| crystal | symmetry | case | observed | theory | remark | result |
|---|---|---|---|---|---|---|
| GaTi2Zn3 | Pmm2, #25 | - | - | r²SCAN | - | atomic volume 15.0 Å^3/atom |
| P42/mnm MoO2(100) on C2/m Lu2Si2O7(110) | - | - | - | r2SCAN+rVV10 | this method failed a lab check: work of separation | work of separation per unit area 0.93 J/m² |
| HfO4Te | Pca21, #29 | - | - | r2SCAN+D4 | - | ε_s 23.8 |
| Cl3O10Se2Tb5 | C2/m, #12 | - | - | r²SCAN | - | atomic volume 16.3 Å^3/atom |
| ClLiO4 | Cmcm, #63 | - | ClLiO4 (Pnma): density 2.43 g/cm³ (given as specific gravity) | r2SCAN+rVV10 | - | mass per unit volume 2.68 g cm⁻³; decomposition energy ΔE_d (compound minus competing phases) 64 meV/atom; cohesive energy 3.05 eV per atom |
| CaO4Sn2 (011) | Imma, #74 | terminated by half a plane of Ca over Sn | - | r²SCAN | - | direction-averaged surface stress (tensile positive) 1.3 N/m |
| Fe2O7P2 | P21/c, #14 | - | - | r2SCAN+U | - | magnetization M 0.00 μ_B/atom |
| As4BrCsO6 | P6/mmm, #191 | - | - | r2SCAN+rVV10 | - | V_zz(Br) 0.65 ×10²¹ V/m²; η_Q(Br) 0.00; magnitude of the Br quadrupole coupling constant 4.85 MHz; highest pure quadrupole resonance frequency of bromine 2.43 MHz |
| sinhalite (AlBMgO4) | - | - | - | r²SCAN | - | single-crystal elastic constant C44 137 GPa; single-crystal elastic constant C55 112 GPa; single-crystal elastic constant C66 101 GPa |
| GdGeOP | R-3m, #166 | - | - | r2SCAN+rVV10 | - | average electron effective mass 0.43 m₀ |
| wurtzite MgTe | P63mc | - | - | r2SCAN+rVV10 | - | lowest optical phonon frequency at Γ 40 cm⁻¹; maximum phonon frequency ω_max at Γ (with NAC) 291 cm⁻¹; mean polar phonon frequency 241 cm⁻¹ |
| CoIn2Pd3 | Cm, #8 | - | - | HSEsol | - | density of states within about 0.4 eV of the Fermi energy 0.301 states/eV per atom; spin polarisation in the vicinity of the Fermi level -3.22 %; largest local magnetic moment (spin contribution) 1.973 μ_B |